Crystal & Space group & Functional & Remark & Result \\
\hline
HgGaSeBr & P3m1 & r2SCAN+rVV10 & - & V$_{zz}$ at the Br nucleus 48.8 ×10²¹ V/m²; Br quadrupolar asymmetry parameter η$_Q$ 0.00; abs(C$_Q$) for Br 365 MHz; highest pure quadrupole resonance frequency of bromine 182 MHz \\
BaBi$_2$O$_4$ & C2/m & r2SCAN+D3(BJ) & - & V/N 19.0 Å³ per atom \\
Au$_8$Zn$_3$ & C2/m & r²SCAN & - & plasma frequency ω$_p$ 7.33 eV; rms band velocity at the Fermi level 12.0 ×10⁵ m/s; resistivity–mean free path product (ρλ) 11.3 ×10⁻¹⁶ Ω m²; lowest free-carrier plasma energy 6.94 eV; plasma frequency along the direction where it is highest 7.96 eV; resistivity scaling figure of merit ρλ for the best axis 9.75 ×10⁻¹⁶ Ω m² \\
ordered W$_{0.5}$Mo$_{0.5}$Te$_2$ & Cmm2 & r2SCAN + spin-orbit coupling & The undoped crystal's own electrons and holes change the coefficient by 10 μV/K or more up to 10¹⁹ per cm³ at 900 K, and the second set's often at heavier doping and lower temperature too. Those values hang on the gap, and on giving electrons and holes the same relaxation time. r2SCAN usually makes a gap too narrow. HSE06 gives these bands a gap of 1.07 eV & intrinsic Seebeck coefficient at 600 K -106 μV K⁻¹; intrinsic Seebeck coefficient at 900 K -104 μV K⁻¹ \\